First-principles data

Calculations on an ordered BeSe0.5Te0.5(110) slab (space group I-42d) (9.5 Å thick film) with HSE03 yield a surface electron affinity χ of 3.60 eV. Calculations on the (101) surface of SrAu2O4 (space group I41/a) (ending in half a plane of Au over Sr, from the bulk band edges) with r²SCAN yield a surface electron affinity χ of 3.35 eV. Calculations on the (101) surface of Cu2InGaS4 (space group I-4) (ending in S over Ga, from the bulk band edges) with HSE06 yield a surface electron affinity χ of 4.35 eV. Calculations on an ordered W0.5Mo0.5S2(010) slab (space group Cmm2) (terminated by 2 S, with WMo beneath, from the bulk band edges) with HSE06 yield a surface electron affinity χ of 4.11 eV. With PBEsol, we obtain for a Mg2Zn3SSe4(11-20) slab (space group R3m) (6.0 Å thick film) a surface electron affinity χ of 3.55 eV. With PBEsol, we obtain for an ordered In0.6Ga0.4P(100) slab (space group I-4m2) (4.0 Å thick film) a surface electron affinity χ of 3.97 eV. With r²SCAN, we obtain for a potassium selenate tellurate(111) slab (space group C2/c) (KH2-terminated, with K beneath, from the bulk band edges) a surface electron affinity χ of 2.21 eV. With r²SCAN, we obtain for a La3Bi5O12(211) slab (space group I-43m) (terminated by 2 La, with Bi2O4 beneath, from the bulk band edges) a surface electron affinity χ of 2.14 eV. With HSE06, we obtain for the (011) surface of Cd2P2O7 (space group P-1) (ending in half a plane of O over Cd, from the bulk band edges) a surface electron affinity χ of 3.80 eV. Calculations on a Ba2Sb2O2Se3(20-1) slab (space group C2/m) (Se-terminated, with Sb beneath, from the bulk band edges) with HSE06 yield a surface electron affinity χ of 3.19 eV. Calculations on a 2D sheet of NbSe2Cl2 (in-plane uniaxial ε = +2%, ⊥ shortest lattice translation, other dimensions kept constant) with HSE12 yield an electron affinity χ of 3.69 eV. Calculations on an YNbN2(100) slab (space group Pnma) (5.6 Å thick film) with AM05 yield a surface electron affinity χ of 3.29 eV. With sX-LDA, we obtain for Va_Ga^× (next to 1 In and 3 Te) in a sheet of In3Ga3STe5 (supercell size: 60 atoms) (remark: doubtful) an electron affinity χ of 5.23 eV. Calculations on the (10-10) surface of BaCu2GeS4 (space group P3121) (ending in S over Cu, S and BaGe, from the bulk band edges) with r²SCAN yield a surface electron affinity χ of 3.25 eV. Calculations on the (11-1) surface of YOF (space group P21/c) (ending in F over O, from the bulk band edges) with HSE06 yield a surface electron affinity χ of 0.64 eV. Calculations on a potassium orthostannate(-113) slab (space group P-1) (O-terminated, with K beneath, from the bulk band edges) with HSE06 yield a surface electron affinity χ of 1.13 eV.